Computed values

- MoHgInF$_{6}$ (P312, #149): PBEsol (remark: doubtful: two programs disagree under PBEsol) lowest Γ-point phonon frequency excluding acoustic modes (imaginary reported as negative) -76.93 cm⁻¹
- Sc2InN3 (Immm), -0.8% biaxial strain in the (010) plane: PBEsol lowest Γ-point phonon frequency excluding acoustic modes (imaginary reported as negative) 142.6 cm⁻¹, orientation-averaged phonon thermal conductivity at 300 K 15.10 W/m-K, mean κ$_{lat}$ of the monoisotopic crystal at T = 300 K 15.12 W/m-K
- V$_{4}$NiPd (Cmmm, #65), +3% biaxial strain in the (001) plane, other dimensions held: HSE06 lowest Γ-point phonon frequency excluding acoustic modes (imaginary reported as negative) 65.55 cm⁻¹
- CaAu$_{2}$GeS$_{4}$ (I222, #23): PET-OMat-S (machine-learned potential) lowest Γ-point phonon frequency excluding acoustic modes (imaginary reported as negative) 34.10 cm⁻¹
- BeZnGe2As4 (I-4): r2SCAN lowest Γ-point phonon frequency excluding acoustic modes (imaginary reported as negative) 90.53 cm⁻¹
- Pb$_{3}$Ge$_{2}$Se$_{2}$Te$_{3}$ (Imm2, #44), on the lattice of Pb3Sn2Se2Te3: PBEsol lowest Γ-point phonon frequency excluding acoustic modes (imaginary reported as negative) -109.5 cm⁻¹
- Ca$_{2}$Hf$_{3}$O$_{8}$ (C2/m, #12), +2.25% shear strain between [100] and [010]: r2SCAN lowest Γ-point phonon frequency excluding acoustic modes (imaginary reported as negative) 88.51 cm⁻¹, average ε$_{∞}$ 3.601, direction-averaged n(0) 1.898
- CdZn$_{4}$S$_{3}$Te$_{2}$ (Imm2, #44): PET-OMat-S+D3(BJ) (machine-learned potential) lowest Γ-point phonon frequency excluding acoustic modes (imaginary reported as negative) 30.83 cm⁻¹